Computed values

r2SCAN meta-GGA gives the zirconium zinc nitride Zr₃ZnN in Cmcm, orthorhombic a dimensionless electron–phonon coupling (EPC) strength λ of 0.52, a Σλ_ν/λ for the three lowest phonon branches (ν = 1–3) of 32 %, a critical temperature for superconductivity of 1.5 K, an anisotropic superconducting transition temperature of 1.8 K, a critical temperature Tc estimated with McMillan's equation of 1.7 K and an Allen–Dynes Tc of 1.8 K.
r2SCAN meta-GGA gives the terbium nickel carbide TbNiC₂ in Amm2, orthorhombic a dimensionless electron–phonon coupling (EPC) strength λ of 0.55, a Σλ_ν/λ for the three lowest phonon branches (ν = 1–3) of 42 %, a superconducting transition temperature neglecting 4f magnetic moments of 2.6 K, a superconducting critical temperature Tc in anisotropic theory with 4f magnetism ignored of 2.6 K, a Tc (McMillan, no 4f moments) of 3.2 K and an Allen-Dynes superconducting critical temperature in the absence of 4f moments of 3.3 K.
Experimentally, LaRhSi (P213) has a superconducting temperature of 4.35 K (cubic). r2SCAN meta-GGA predicts that the lanthanum rhodium silicide LaRhSi in P2₁3, cubic has a dimensionless electron–phonon coupling (EPC) strength λ of 0.32, a Σλ_ν/λ for the three lowest phonon branches (ν = 1–3) of 21 %, a critical temperature for superconductivity of 0.00 K, an anisotropic superconducting transition temperature of 0.00 K, a γ (with electron-phonon mass enhancement) of 2.7 mJ/(K² mol of formula units) and a sum of the spin-up and spin-down DOS at the Fermi energy of 0.29 per eV per atom.
r2SCAN meta-GGA predicts that the calcium nickel phosphide Ca₂Ni₆P₅ in I4/mmm, tetragonal has a dimensionless electron–phonon coupling (EPC) strength λ of 0.35, a Σλ_ν/λ for the three lowest phonon branches (ν = 1–3) of 21 %, a critical temperature for superconductivity of 0.10 K, an anisotropic superconducting transition temperature of 0.19 K, a critical temperature Tc estimated with McMillan's equation of 0.12 K and an Allen–Dynes Tc of 0.12 K.